Within HSE, a Na-on-Ba substitution in BaTe (barium telluride) (P6$_3$/mmc) (remark: further charges may be stable) is found to have a transition level above valence band (+1/-1) of 0.15 eV and a transition level below conduction band (+1/-1) of 1.86 eV.
Y$_2$Sc$_4$InN$_7$ (yttrium scandium indium nitride) (Imm2) was studied in GW (G₀W₀@r2SCAN), where its calculated widest gap near the Fermi level equals 1.225 eV and its calculated gap between filled and empty levels equals 1.225 eV.